r2SCAN predicts that TaAu4 (I4/mmm, no. 139) has a principal EFG component V_zz at the Ta site of 12.8 ×10²¹ V/m², a (V_xx − V_yy)/V_zz at the Ta site of 0.00, a magnitude of e²qQ/h at the Ta site of 985 MHz and a highest-frequency Ta NQR line of 211 MHz.